Q: What does DFT-r2SCAN give for LaMg5Cu2 (Immm)?
A: The bulk modulus B_0 is 51 GPa.

Task: estimate the DFT-r2SCAN result for Y2PtZn (Amm2, no. 38).
Answer: formation energy -0.87 eV atom⁻¹

Q: What does r2SCAN+D3(BJ)-ATM give for Zr2TiO (C2/c, no. 15)?
A: The near-Fermi-level density of states (DOS, window half-width ≈ 0.4 eV) is 0.629 states/eV per atom and the mixing energy relative to Zr3O and Ti3O in the R-3c structure is 47.40 meV atom⁻¹.

Q: What does r2SCAN+U + spin-orbit coupling give for holes in NiO2 (R-3m) (remark: The undoped crystal's own electrons and holes change the coefficient by 10 μV/K or more up to 10¹⁸ per cm³ at 900 K, and the second set's often at heavier doping and lower temperature too. Those values hang on the gap, and on giving electrons and holes the same relaxation time. HSE06 gives these bands a gap of 2.56 eV)?
A: The S at carrier concentration 1e+18 cm⁻³ and T = 600 K is 850 μV K⁻¹, the S at carrier concentration 1e+19 cm⁻³ and T = 600 K is 652 μV K⁻¹, the S at carrier concentration 1e+20 cm⁻³ and T = 600 K is 454 μV K⁻¹ and the S at carrier concentration 1e+21 cm⁻³ and T = 600 K is 256 μV K⁻¹.